With r2SCAN+U, we obtain for CuMg2O3 (Immm) a formation energy from the elements of -2.24 eV per atom.
Calculations on Na3Ca3ReO8 (R-3m) with r2SCAN yield a formation energy from the elements of -2.42 eV per atom.
With r2SCAN, we obtain for Pd5BH4 (I4/m) a formation energy from the elements of -0.08 eV per atom.
With r2SCAN, we obtain for NbBe12 (I4/mmm) a formation energy from the elements of -0.16 eV per atom. When it is measured, the formation enthalpy is -29.8 kcal/mol (298 K).